When Ti3HgB2F2 [P3m1] is calculated with r2SCAN+rVV10, the conventional cell volume (8 atoms) is 98.80 Å³.

We ran PET-OMat-S (machine-learned potential) on CrNi3 [#123] and found that its conventional cell volume is 43.39 Å³ and its number of formula units Z is 1.

We ran PBE+U on SrTlMnO3 [#64] and found that its conventional cell volume is 813.6 Å³, its number of formula units Z is 8 and its volume per atom is 16.95 Å³.

We ran LDA on MgAg2Sn [#123] and found that its conventional cell volume (4 atoms) is 72.86 Å³ and its volume per atom is 18.22 Å³.

We ran r2SCAN on Cr2C [#164] and found that its conventional cell volume (3 atoms) is 30.33 Å³.

When PdRhIn2 [#123] is calculated with vdW-DF-cx, the conventional cell volume is 68.39 Å³ and the number of atoms in the cell is 4.

We ran PBEsol on MgHf2In3 [#10] and found that its conventional cell volume is 125.1 Å³ and its number of formula units Z is 1.

When W2CoB2 [#71] is calculated with r2SCAN, the conventional cell volume (Z = 2) is 101.6 Å³.

When InAl2PSb2 [#8] is calculated with HISS+SOC, the conventional cell volume (Z = 2) is 331.1 Å³.

When Li2In2GeSe6 [#9] is calculated with MS2, the conventional cell volume (Z = 4) is 1148 Å³ and the volume per atom is 26.08 Å³.

We ran PBE on FeCoNi [#10] and found that its conventional cell volume is 67.02 Å³ and its number of formula units Z is 2.

When CsRbK2O4 [#5] is calculated with r2SCAN, the conventional cell volume is 345.7 Å³, the number of formula units Z is 2 and the volume per atom is 21.61 Å³.

We ran HSE06 on Cd5Se3Te2 [#160] and found that its conventional cell volume (hexagonal axes) is 943.5 Å³, its number of formula units Z is 3 and its volume per atom is 31.45 Å³.

When K2Be2TeS4 [#66] is calculated with r2SCAN+rVV10, the conventional cell volume (Z = 4) is 832.7 Å³.

We ran OFR2 on Ta3AlB8 [#191] and found that its conventional cell volume (12 atoms) is 108.5 Å³.

When ordered ZnSe0.25S0.75 [#215] is calculated with LDA, the conventional cell volume is 155.1 Å³ and the number of atoms in the cell is 8.

We ran r2SCAN on NbCoNi2Si5 [#44] and found that its conventional cell volume (Z = 2) is 245.0 Å³ and its volume per atom is 13.61 Å³.

When NaBO2 [#14] is calculated with r2SCAN, the conventional cell volume (Z = 4) is 175.7 Å³ and the volume per atom is 10.98 Å³.

We ran HSE06 on K2Mg(CO3)2 [#166] and found that its conventional cell volume (hexagonal axes, Z = 3) is 405.2 Å³.

We ran r2SCAN on MgYAuAg [#216] and found that its conventional cell volume is 330.8 Å³ and its number of atoms in the cell is 16.

When InPS4 [#82] is calculated with vdW-DF2, the conventional cell volume is 322.4 Å³, the number of formula units Z is 2 and the volume per atom is 26.87 Å³.

When PtCoCu6 [#123] is calculated with PBE, the conventional cell volume is 98.97 Å³ and the number of atoms in the cell is 8.

When CoNi2Ge2 [#51] is calculated with r2SCAN, the conventional cell volume (10 atoms) is 124.7 Å³.

We ran rev-vdW-DF2 on MgSnF6 [#148] and found that its conventional cell volume (hexagonal axes, Z = 3) is 324.5 Å³.